Within r2SCAN+rVV10, NaPrSe2 [R-3m] is found to have a volume of 27 Å³/atom. Within r2SCANh, Ti7SnNb8Sb8O48 [P1] is found to have a volume of 12 Å³/atom. Within r2SCAN+rVV10, ordered Mg0.5Cd0.5SiP2 [I-4] is found to have a volume of 21 Å³/atom. ThCoBN [P4/nmm] (spin-restricted) was studied in r²SCAN, where its volume equals 12 Å³/atom.